| Formula | Symmetry | experimental value | Method | Remark | Result |
|---|---|---|---|---|---|
| Si3 Ti2 Y2 | P2<sub>1</sub>/c, no. 14 | - | r²SCAN | - | theoretical density 4.43 g/cm3; energy relative to the most stable decomposition products 28 meV atom⁻¹; cohesive energy of the solid 5.33 eV atom⁻¹; density of states at the Fermi level 0.55 per eV per atom |
| La1 Sb1 Si1 Zn1 | P4/nmm, no. 129 | - | r2SCAN+rVV10 | - | theoretical density 6.34 g/cm3; energy relative to the most stable decomposition products 104 meV atom⁻¹; cohesive energy of the solid 4.05 eV atom⁻¹; density of states at the Fermi level 0.26 per eV per atom |
| FeCoBP metallic glass (atomic ratio Fe:Co:B:P = 51:18:8:23) | - | - | r²SCAN | a learned potential made the glass | mass per unit volume 7.08 g/cm3 |
| La1 N4 P1 Zn2 | I-42m, no. 121 | - | r2SCAN+rVV10 | - | theoretical density 6.26 g/cm3; energy relative to the most stable decomposition products -67 meV atom⁻¹; cohesive energy of the solid 4.73 eV atom⁻¹ |
| Ba3 Ir1 | Cmcm, no. 63 | - | optB86b-vdW | - | theoretical density 6.27 g/cm3; energy relative to the most stable decomposition products 29 meV atom⁻¹; density of states at the Fermi level 0.84 per eV per atom |
| a-Al–Si–O–N (22.8 at.% Al, 17.9 at.% Si, 38 at.% O and 21.4 at.% N) | - | - | r2SCAN+rVV10 | a learned potential made the glass | density (d) 2.971 g/cm3; Young's modulus of elasticity 171.125 GPa; average cation coordination number 4.212; average bond distance 1.775 angstrom; formation energy per atom (E<sub>form</sub>) -2.348 eV atom⁻¹ |
| N5 Zr4 | C2/m, no. 12 | - | r²SCAN | - | theoretical density 6.07 g/cm3; energy relative to the most stable decomposition products -6 meV atom⁻¹; cohesive energy of the solid 7.03 eV atom⁻¹; density of states at the Fermi level 0.22 per eV per atom |
| O9 Ti3 Y2 | P2<sub>1</sub>/c, no. 14 | - | r²SCAN | - | theoretical density 4.73 g/cm3; energy relative to the most stable decomposition products 73 meV atom⁻¹; cohesive energy of the solid 6.93 eV atom⁻¹ |
| amorphous Ta59Si31Sr10 oxide | - | - | r2SCAN+rVV10 | a learned potential made the glass | density (d) 5.618 g/cm3; Young's modulus of elasticity 73.189 GPa; average cation coordination number 5.180; average bond distance 1.961 angstrom; formation energy per atom (E<sub>form</sub>) -3.036 eV atom⁻¹ |
| Au1 Bi1 O6 Sc2 | Cmmm, no. 65 | - | r2SCAN+rVV10 | - | theoretical density 7.55 g/cm3; energy relative to the most stable decomposition products 4 meV atom⁻¹; cohesive energy of the solid 5.54 eV atom⁻¹ |
| KSi3As3 | Pbam | - | r²SCAN | - | theoretical density 3.23 g/cm3; energy relative to the most stable decomposition products -53 meV atom⁻¹; cohesive energy of the solid 3.69 eV atom⁻¹ |
| Al2 Ga3 N1 Sb4 | R3m, no. 160 | - | r²SCAN | - | theoretical density 4.937 g/cm3; average nearest-neighbour interatomic distance 2.454 angstrom; lattice constant a 4.176 angstrom; unit-cell parameter c 51.05 angstrom; average nearest-neighbor distance at the 4-coordinate N site 2.319 angstrom |
| ordered In<sub>0.2</sub>Al<sub>0.8</sub>N | P2<sub>1</sub>, no. 4 | - | r²SCAN | - | theoretical density 4.32 g/cm3; energy relative to the most stable decomposition products 18 meV atom⁻¹; cohesive energy of the solid 5.38 eV atom⁻¹ |
| Co5 Mo6 Si7 | Cmcm, no. 63 | - | r²SCAN | - | theoretical density 8.13 g/cm3; energy relative to the most stable decomposition products 29 meV atom⁻¹; cohesive energy of the solid 5.41 eV atom⁻¹; density of states at the Fermi level 0.45 per eV per atom |
| Ba1 Br6 Cd1 Sr1 | Imm2, no. 44 | - | r²SCAN | - | theoretical density 4.486 g/cm3; average nearest-neighbour interatomic distance 2.969 angstrom; lattice constant a 5.615 angstrom; unit cell dimension b 7.406 angstrom; unit-cell parameter c 14.54 angstrom; first-shell ⟨d⟩ at the Br site 3.450 angstrom |
| Al1 Fe6 Zn1 | Amm2, no. 38 | - | r²SCAN | - | theoretical density 7.28 g/cm3 |
| Sb1 Se3 Sr1 | P2<sub>1</sub>2<sub>1</sub>2<sub>1</sub>, no. 19 | - | r2SCAN+rVV10 | - | theoretical density 5.40 g/cm3; energy relative to the most stable decomposition products -18 meV atom⁻¹; cohesive energy of the solid 3.70 eV atom⁻¹ |
| O6 Sc2 W1 | P2<sub>1</sub>2<sub>1</sub>2<sub>1</sub>, no. 19 | - | r²SCAN | - | theoretical density 5.81 g/cm3; energy relative to the most stable decomposition products 6 meV atom⁻¹; cohesive energy of the solid 6.88 eV atom⁻¹ |
| carbon ditelluride | Pbcn, no. 60 | - | HSE06+D3 | - | theoretical density 3.831 g/cm3; average nearest-neighbour interatomic distance 1.896 angstrom; lattice constant a 6.625 angstrom; unit cell dimension b 8.572 angstrom; unit-cell parameter c 8.158 angstrom; first-shell ⟨d⟩ at the Te site 1.896 angstrom |
| Al2 Cd3 Se6 | R3, no. 146 | - | r²SCAN | - | theoretical density 4.71 g/cm3; energy relative to the most stable decomposition products 43 meV atom⁻¹; cohesive energy of the solid 3.18 eV atom⁻¹ |
| a-Al<sub>30.1</sub>Si<sub>6.7</sub>Ca<sub>2.3</sub>O<sub>60.9</sub> | - | - | r2SCAN+rVV10 | a learned potential made the glass | density (d) 3.014 g/cm3; Young's modulus of elasticity 132.810 GPa; average cation coordination number 4.577; average bond distance 1.830 angstrom; formation energy per atom (E<sub>form</sub>) -3.180 eV atom⁻¹ |
| Ni2 Pd1 Sb1 | I4/mmm, no. 139 | - | r²SCAN | - | theoretical density 10.36 g/cm3; energy relative to the most stable decomposition products 84 meV atom⁻¹; cohesive energy of the solid 4.12 eV atom⁻¹; density of states at the Fermi level 0.35 per eV per atom |
| Cr15 N64 Zn47 Zr2 | Cm, no. 8 | - | r²SCAN | - | theoretical density 5.59 g/cm3; cohesive energy of the solid 3.74 eV atom⁻¹ |
| La3InTe6 | P-1 | - | r2SCAN+rVV10 | - | theoretical density 6.27 g/cm3; energy relative to the most stable decomposition products 53 meV atom⁻¹; cohesive energy of the solid 4.51 eV atom⁻¹ |
| lithium cyanide | Cmcm, no. 63 | LiCN (orthorhombic, Pnma): density = 1.0755 g/cm³ | r²SCAN | - | theoretical density 2.26 g/cm3; energy relative to the most stable decomposition products 432 meV atom⁻¹; cohesive energy of the solid 4.87 eV atom⁻¹; density of states at the Fermi level 0.15 per eV per atom |
| Ba3 Ga3 Nb1 O14 Ti2 | P321, no. 150 | - | GGA-PBEsol | - | theoretical density 5.04 g/cm3; energy relative to the most stable decomposition products 31 meV atom⁻¹ |
| NbCoP | Pnma | - | r²SCAN | - | theoretical density 7.99 g/cm3; energy relative to the most stable decomposition products -61 meV atom⁻¹; cohesive energy of the solid 5.73 eV atom⁻¹; density of states at the Fermi level 0.44 per eV per atom |
| Hf3 In3 V2 | Immm, no. 71 | - | r²SCAN | - | theoretical density 10.50 g/cm3; average nearest-neighbour interatomic distance 2.895 angstrom; lattice constant a 4.131 angstrom; unit cell dimension b 4.255 angstrom; unit-cell parameter c 17.67 angstrom; average nearest-neighbor distance at the 12-coordinate V site 2.929 angstrom |
| Cl10 H6 Pb4 Si4 | P-1, no. 2 | - | HSE06+D3 | - | theoretical density 3.231 g/cm3; average nearest-neighbour interatomic distance 1.926 angstrom; lattice constant a 6.984 angstrom; unit cell dimension b 9.768 angstrom; unit-cell parameter c 10.15 angstrom; first-shell ⟨d⟩ at the Pb site 1.759 angstrom |
| Al3 Co1 Nb2 | Cmmm, no. 65 | - | GGA-PBEsol | - | theoretical density 6.055 g/cm3; average nearest-neighbour interatomic distance 2.689 angstrom; lattice constant a 3.770 angstrom; unit cell dimension b 11.99 angstrom; unit-cell parameter c 3.952 angstrom; average nearest-neighbor distance at the 12-coordinate Nb site 2.783 angstrom |
| a-Hf<sub>18.7</sub>Zr<sub>13</sub>Ti<sub>1.7</sub>O<sub>66.7</sub> | - | - | r2SCAN+rVV10 | a learned potential made the glass | mass per unit volume 7.61 g/cm3 |
| Ba1 K1 P1 S4 | Pnma, no. 62 | - | r²SCAN | - | theoretical density 2.80 g/cm3; energy relative to the most stable decomposition products -13 meV atom⁻¹; cohesive energy of the solid 3.98 eV atom⁻¹ |